{"compound": "CMoV", "space_group": "P3m1, no. 156", "method": "DFT (PBEsol)", "cell volume per atom [Å^3/atom]": 11}